DFT results

At the r2SCAN+rVV10 level, Te (101̄0) with a HoMg (110) overlayer shows a shortest distance across the interface of 2.71 Å and an interfacial dipole of -0.94 eV.

At the r²SCAN level, Ga₂AuAgSr (Imm2, orthorhombic) (remark: metallic, and in good metals electrons carry most of the heat) shows a ratio of bulk modulus to shear modulus of 3.57, a longitudinal sound velocity of 3.42 km/s, a shear wave velocity of 1.54 km/s, an average speed of sound of 1.74 km/s, a ΘD of 186 K and a κ_min of 0.46 W m⁻¹ K⁻¹.